Simulation summary

With r²SCAN+rVV10, we obtain for Bi1 Sb3 Te6 (Cm, #8) a mean onsite force constant of the bismuth atoms of 72 N/m, a mean onsite force constant of the antimony atoms of 67 N/m and a mean onsite force constant of the tellurium atoms of 66 N/m.
Calculations on MnPtPaO6 (C2/c) with r²SCAN yield a mean onsite force constant of the manganese atoms of 224 N/m, a mean onsite force constant of the platinum atoms of 591 N/m, a mean onsite force constant of the protactinium atoms of 419 N/m and a mean onsite force constant of the oxygen atoms of 196 N/m.
Calculations on Hf1 Mn1 O8 Sb2 (Cmmm, #65) with r²SCAN+U yield a mean onsite force constant of the manganese atoms of 152 N/m, a mean onsite force constant of the hafnium atoms of 361 N/m, a mean onsite force constant of the antimony atoms of 542 N/m and a mean onsite force constant of the oxygen atoms of 226 N/m.
Calculations on K2 O8 Pd1 S2 (P-1, #2) with r²SCAN yield a mean onsite force constant of the potassium atoms of 38 N/m, a mean onsite force constant of the palladium atoms of 339 N/m, a mean onsite force constant of the sulfur atoms of 1195 N/m and a mean onsite force constant of the oxygen atoms of 361 N/m.